crystal	symmetry	case	functional	result
europium protactinium arsenide (EuPaAs<sub>2</sub>)	R-3m	-	r²SCAN+rVV10	Eu-5d N(E<sub>F</sub>) per eV per Eu atom 0.32; Eu-4f N(E<sub>F</sub>) per eV per Eu atom 0.58; Pa-6d N(E<sub>F</sub>) per eV per Pa atom 0.32; Pa-5f N(E<sub>F</sub>) per eV per Pa atom 2.36; As-4s N(E<sub>F</sub>) per eV per As atom 0.002; As-4p N(E<sub>F</sub>) per eV per As atom 0.044
nickel platinum hafnium oxide (NiPtHfO<sub>6</sub>)	P4<sub>2</sub>nm	-	r²SCAN+U	effective mass of conduction electrons within the a–b plane 3.8 m_e
ordered Sc<sub>0.125</sub>Al<sub>0.875</sub>N	Cm	-	r2SCAN	E above hull 84 meV per atom; E<sub>coh</sub> per atom 5.83 eV per atom; ρ 3.30 g/cm³
intermetallic Mn<sub>2</sub>Zn	I4/mmm	-	r2SCAN	d(log moment)/d(log volume) 0.72; modulus of hydrostatic compression 79.7 GPa
thallium niobium oxide (Tl<sub>3</sub>NbO<sub>4</sub>)	Imm2	at 6 GPa	RS-DDH	calculated bandgap energy 2.85 eV
strontium magnesium silicide (SrMgSi)	P6<sub>3</sub>/mmc	-	r2SCAN	mean Bader effective charge Q<sub>B</sub> of Sr 1.35 e; mean Bader effective charge Q<sub>B</sub> of Mg 1.39 e; mean Bader effective charge Q<sub>B</sub> of Si -2.74 e
CdGe<sub>2</sub>Se<sub>2</sub>	P-3m1	-	HSE06	calculated bandgap energy 0.00 eV
CsLiB<sub>2</sub>C<sub>14</sub>	Amm2	-	PBEsol	net spin moment 0.00 μB per atom